formula & space group & system & method & remark & result \\
\hline
Au1 Pd4 W1 & Pmmm, no. 47 & - & SevenNet-0 (machine-learned potential) & - & bulk modulus 184 GPa \\
Sn1 Ti2 Zn1 & I4/mmm, no. 139 & point defect Ta$_{\mathrm{Ti}}$, 1 out of 18 & HSE06 & - & density of states within about 0.4 eV of the Fermi level 0.478 states/eV per atom \\
PtAg5Au4 & P4/mmm & - & r2SCAN & - & unscreened plasma energy of free electrons 7.48 eV; least unscreened plasma energy over polarisations 6.31 eV; plasmonic quality −ε1/ε2 at 633 nm 1.8; sunlight absorbed by an opaque piece 21 %; daylight through a 10 nm film 44 %; width of hyperbolic range 0.00 eV \\
CuAlS2 & R-3m & - & HSE06 & - & energy of formation -0.88 eV/atom \\
Mg3HgO4 & Cmmm & interstitial H, in equilibrium with the phases into which the crystal would decompose & r²SCAN with HSE06 band edges & further charges may be stable & formation energy with Fermi level at valence band top (charge +1) 0.36 eV \\
Mn1 Ni1 Rh2 & I$\bar{4}$m2, no. 119 & - & r2SCAN & - & plasma frequency 3.82 eV; rms Fermi velocity 2.78 ×10⁵ m/s; resistivity times mean free path 11.1 ×10⁻¹⁶ Ω m²; lowest plasma frequency 2.58 eV; highest plasma frequency 4.30 eV; resistivity times mean free path along best axis 9.07 ×10⁻¹⁶ Ω m² \\
F6 Hf1 K2 & C2/c, no. 15 & - & r2SCAN & - & mean on site force constant (K) 46 N/m; mean on site force constant (Hf) 466 N/m; mean on site force constant (F) 120 N/m \\
Al2 Ni1 Ta1 & P4/mmm, no. 123 & (110) face, 4.0 Å thick film & HSE06 & doubtful: it includes the strain energy of another functional's geometry & surface energy 1.96 J/m2 \\
B1 Cl12 Y7 & R$\bar{3}$, no. 148 & - & r²SCAN+rVV10 & - & field gradient Vzz (B) 0.15 ×10²¹ V/m²; field gradient's asymmetry (B) 0.00; quadrupole coupling size (B) 0.143 MHz; highest NQR line (B) 0.071 MHz \\
Br8 Hg1 Tl2 & C2/m, no. 12 & - & r²SCAN+rVV10 & - & energy of formation -0.51 eV/atom \\
Cl1 O2 Rb1 & Cmcm, no. 63 & under biaxial strain of +1% in the (001) plane, other dimensions fixed & r²SCAN+D4 & - & static permittivity 5.5 \\
Ba2SiSe3S & P21/m & - & r²SCAN+rVV10 & - & net moment 0.00 μB/atom \\
Ag2 Au1 In1 & I4/mmm, no. 139 & - & r2SCAN & - & interband ε2 (0.5 eV) 24; interband ε2 (0.75 eV) 58; interband ε2 (1 eV) 24; interband ε2 (1.25 eV) 17; interband ε2 (1.5 eV) 20; interband ε2 (2 eV) 15 \\
Cu1 Fe2 Pd1 & P4mm, no. 99 & (103) face & r2SCAN & - & surface energy 1.99 J/m2 \\
I1 Li7 N2 & R3m, no. 160 & - & HSE06 & - & calculated band gap 2.88 eV \\
C3 N6 Y2 & C2/m, no. 12 & - & r2SCAN & - & distance to the next valence band 0.45 eV \\
WNi$_4$/N-terminated diamond(001) Schottky contact & - & - & r2SCAN & - & interface energy 2.46 J/m² \\
Ba2 La1 O6 Ta1 & R$\bar{3}$, no. 148 & +2.4% [1$\bar{1}$00] uniaxial strain & HSE06 & doubtful: the cells may differ in a second way, such as a distortion that only some of them made, so their differences needn't come from the stated change & lowest optical phonon at the zone centre (negative if imaginary) 68.14 cm⁻¹ \\
cubic quadruple perovskite SrMn$_7$O$_{12}$ & - & - & r²SCAN+U & without LO-TO splitting & top optical phonon 579 cm-1 \\
Pt7NiGe4 & C2/m & - & PBEsol & - & mean distance from the Pt site to its first shell of neighbours 2.876 Å \\
BaSrMgAsP & Cmc21 & - & r²SCAN+rVV10 & - & rms displacement along one axis at 298 K (Ba) 0.110 Å; rms displacement along one axis at 298 K (Sr) 0.100 Å; rms displacement along one axis at 298 K (Mg) 0.103 Å; rms displacement along one axis at 298 K (As) 0.092 Å; rms displacement along one axis at 298 K (P) 0.101 Å \\
Hf2 Pt3 Zn2 & C2/m, no. 12 & - & r2SCAN & - & mean Bader basin volume (Hf) 12.9 Å³; mean Bader basin volume (Pt) 21.9 Å³; mean Bader basin volume (Zn) 14.0 Å³ \\
C6 Cs2 Fe1 N6 Yb1 & Fm$\bar{3}$m, no. 225 & - & r2SCAN & - & shear modulus 17.0 GPa; Young's modulus 45.7 GPa; Poisson ratio 0.34; density 3.41 g/cm³; hydrostatic bulk modulus 48.4 GPa; universal anisotropy index 16 \\
In12 La3 Y1 & P4/mmm, no. 123 & - & r2SCAN & - & states at the Fermi level per eV per atom of its element (La 5d) 0.63; states at the Fermi level per eV per atom of its element (La 4f) 0.15; states at the Fermi level per eV per atom of its element (Y 4d) 0.70; states at the Fermi level per eV per atom of its element (In 5s) 0.11; states at the Fermi level per eV per atom of its element (In 5p) 0.33 \\
Cu6SnWS8 & F-43m & interstitial H & r²SCAN with HSE06 band edges & - & transition level above valence band (+1/-1) 1.23 eV; transition level below conduction band (+1/-1) 0.38 eV \\
Y$_{1.8}$Sc$_{0.2}$Si$_2$O$_7$ & C2/m, no. 12 & configurationally random alloy & r2SCAN & - & mean nearest neighbour distances (Y–O) 2.27 Å; mean nearest neighbour distances (Sc–O) 2.15 Å \\
Co1 Ge1 Sc1 & P$\bar{6}$2m, no. 189 & - & r2SCAN & - & interband ε2 (3 eV) 17; interband ε2 (5 eV) 8.6 \\
Zr5Mo & P4/mmm & - & r2SCAN & - & interband ε2 (0.5 eV) 128; interband ε2 (0.75 eV) 54; interband ε2 (1 eV) 35; interband ε2 (1.25 eV) 28; interband ε2 (1.5 eV) 21; interband ε2 (2 eV) 15 \\
Al1 Au1 Mo1 & I4mm, no. 107 & - & PBEsol & - & lowest optical phonon at the zone centre (negative if imaginary) 94.21 cm⁻¹ \\
Au4 Sc1 Si2 & Cmmm, no. 65 & - & r2SCAN & - & reflectance (450 nm) 53 %; reflectance (550 nm) 53 %; reflectance (633 nm) 57 %; reflectance (650 nm) 57 % \\
Y8PSe3S4 & R-3m & - & r2SCAN & - & mean Bader basin volume (Y) 15.6 Å³; mean Bader basin volume (P) 30.2 Å³; mean Bader basin volume (Se) 31.1 Å³; mean Bader basin volume (S) 27.6 Å³ \\
Ca1 La2 Te3 & Immm, no. 71 & - & r²SCAN+rVV10 & - & colour CIELAB (L*) 43; colour CIELAB (a*) 13; colour CIELAB (b*) -8; colour CIELAB (C*) 16 \\